[PBEsol] Cs2CdAsH (P21/m) (remark: without LO-TO splitting): highest Γ-point phonon frequency = 1204 1/cm
[r2SCAN] Al3V12C8 (P63/mcm, no. 193), dilute limit of La doping (remark: it replaces Al; with a chemical potential of -0.76 eV for the replaced atom): E_sol relative to the pure solute element = 2.84 eV